Computed values

- Y3CuSiS7 (P63, No. 173), vacant Si site (Va_{Si}), defect formation energy minimized over growth conditions: r2SCAN with HSE06 band edges (remark: further charges may be stable) formation energy with Fermi level at valence band top (charge +2) 0.43 eV, formation energy with Fermi level at valence band top (charge +1) 1.33 eV, formation energy with Fermi level at valence band top (charge 0) 2.33 eV, formation energy with Fermi level at valence band top (charge -1) 4.13 eV, formation energy with Fermi level at valence band top (charge -2) 4.99 eV, formation energy with Fermi level at valence band top (charge -3) 7.08 eV
- HfSnS3 (Pnma, No. 62), In dopant on a Sn site (In_{Sn}), defect formation energy minimized over growth conditions: r2SCAN+rVV10 with HSE06 band edges formation energy with Fermi level at valence band top (charge +1) 0.40 eV, formation energy with Fermi level at valence band top (charge 0) 0.87 eV, formation energy with Fermi level at valence band top (charge -1) 1.63 eV
- CuNbS3 (Pnma, No. 62), N dopant on a S site (N_{S}), 4c position, (x, y, z) = (0.28, 0.25, 0.4), growth chemical potentials minimizing the defect's E_form: r2SCAN with HSE06 band edges (remark: further charges may be stable) formation energy with Fermi level at valence band top (charge +1) 2.67 eV, formation energy with Fermi level at valence band top (charge -1) 2.88 eV
- Al4SiO8 (C2/m, No. 12), Al self-interstitial (Al_{i}), defect formation energy minimized over growth conditions: r2SCAN with HSE06 band edges (remark: further charges may be stable) formation energy with Fermi level at valence band top (charge +3) -6.94 eV, formation energy with Fermi level at valence band top (charge +2) -2.61 eV
- CuAl3As2Se2 (P-4m2, No. 115), Mg dopant on a Cu site (Mg_{Cu}), defect formation energy minimized over growth conditions: r2SCAN with HSE06 band edges formation energy with Fermi level at valence band top (charge +1) -0.34 eV, formation energy with Fermi level at valence band top (charge 0) 1.64 eV, formation energy with Fermi level at valence band top (charge -1) 4.13 eV
- Sr2ZnN2 (I4/mmm, No. 139), vacant Zn site (Va_{Zn}), defect formation energy minimized over growth conditions: r2SCAN with HSE06 band edges formation energy with Fermi level at valence band top (charge +4) -0.45 eV, formation energy with Fermi level at valence band top (charge +3) -0.72 eV, formation energy with Fermi level at valence band top (charge +2) -0.48 eV, formation energy with Fermi level at valence band top (charge +1) 0.43 eV, formation energy with Fermi level at valence band top (charge -1) 4.01 eV, formation energy with Fermi level at valence band top (charge -2) 5.16 eV
- InAl2Sb3 (Cc, No. 9), Sb-on-Al antisite defect (Sb_{Al}), Wyck. 4a, frac. coords. 0.0 0.42 1.0, most defect-favoring growth limit: r2SCAN+rVV10 with HSE06 band edges formation energy with Fermi level at valence band top (charge -4) 8.50 eV
- Ca3Al2O6 (C3A) (I4/mmm, No. 139), La dopant on a Ca site (La_{Ca}), Wyckoff position 4e (0, 0, 0.18), at the chemical potential limit most favorable to the defect: r2SCAN with HSE06 band edges formation energy with Fermi level at valence band top (charge +1) -2.70 eV, formation energy with Fermi level at valence band top (charge -1) 4.85 eV